r²SCAN gives AgO<sub>6</sub>PdTe in P-31c, no. 163 a shortest Te–O distance of 1.94 Å, a shortest Pd–O distance of 1.99 Å and a shortest Ag–O distance of 2.29 Å.

r²SCAN gives InPtRhZr in I-4m2, no. 119 a shortest Rh–In distance of 2.86 Å, a shortest Zr–Pt distance of 2.86 Å and a shortest Zr–Rh distance of 2.86 Å.

r²SCAN predicts that Al<sub>4</sub>Au<sub>4</sub>Ba<sub>3</sub> in I-43m, no. 217 has a shortest Au–Al distance of 2.59 Å and a shortest Ba–Au distance of 3.36 Å.

r2SCAN+rVV10 predicts that C<sub>17</sub>H<sub>13</sub>N in C2/c, no. 15 has a shortest C–H distance of 1.08 Å, a shortest C–N distance of 1.33 Å and a d<sub>NN</sub>(C–C) of 1.39 Å.

r²SCAN predicts that Bi<sub>2</sub>FO<sub>5</sub>Ta in Pca2<sub>1</sub>, no. 29 has a shortest Ta–O distance of 1.87 Å, a shortest Ta–F distance of 2.17 Å and a shortest Bi–O distance of 2.19 Å.

r2SCAN+U predicts that Ba<sub>3</sub>Fe<sub>2</sub>Ge<sub>4</sub>O<sub>14</sub> in C2, no. 5 has a shortest Ge–O distance of 1.71 Å, a shortest Fe–O distance of 1.84 Å and a shortest Ba–O distance of 2.58 Å.

r²SCAN gives ScZrAg2 in P4mm a d<sub>NN</sub>(Ag–Ag) of 2.88 Å, a shortest Sc–Ag distance of 2.91 Å and a shortest Zr–Ag distance of 2.94 Å.

r²SCAN predicts that CeIn<sub>2</sub>Ni<sub>9</sub> in P4/mbm, no. 127 has a d<sub>NN</sub>(Ni–Ni) of 2.37 Å, a shortest Ni–In distance of 2.62 Å and a shortest Ce–Ni distance of 3.00 Å.

r2SCAN+rVV10 gives AtBa<sub>2</sub>HO in C2/m, no. 12 a shortest Ba–O distance of 2.52 Å, a shortest Ba–H distance of 2.57 Å and a shortest Ba–At distance of 3.74 Å.

r²SCAN gives Hf<sub>2</sub>RuV<sub>3</sub> in P6<sub>3</sub>/mmc, no. 194 a shortest V–Ru distance of 2.56 Å and a shortest Hf–V distance of 2.94 Å.

r2SCAN+rVV10 predicts that (H3O)Sc(H5O2)F5·2H2O in Pc has a shortest O–H distance of 0.98 Å, a shortest H–F distance of 1.50 Å and a shortest Sc–F distance of 1.99 Å.

r²SCAN gives MnCo4Ni8 in C2/m a d<sub>NN</sub>(Co–Co) of 2.43 Å, a shortest Co–Ni distance of 2.44 Å, a d<sub>NN</sub>(Ni–Ni) of 2.46 Å and a shortest Mn–Ni distance of 2.48 Å.